Calculated properties

Q: What does r²SCAN give for GaZn3Pt3 [R-3m, No. 166]?
A: The electrons per atom (filled shells, Ga 4p) is 2.6 and the band centre from the Fermi level (filled shells, Ga 4p) is -4.49 eV.